Calculated properties

## CdAlSbTe (R3m), In-on-Cd substitution (In_{Cd})
HSE results
(−1/+1) charge transition level above the VBM: 1.63 eV
(−1/+1) charge transition level below the CBM: 0.15 eV

## zinc-blende GeSi (F-43m), Ga-on-Si substitution (Ga_{Si}), at the allowed chemical potentials that minimize its formation energy
r2SCAN with HSE06 band edges results
E_f(q = 0, EF = E_VBM): 0.51 eV
E_f(q = -1, EF = E_VBM): 0.55 eV

## BeZn3Te4 (P-4m2)
DD-r2SCANH results
calculated Eg^dir: 2.977 eV

## Rb3LiI8 (Cm)
PET-OMAD-S (machine-learned potential) results
volume per atom: 45.1 Å^3/atom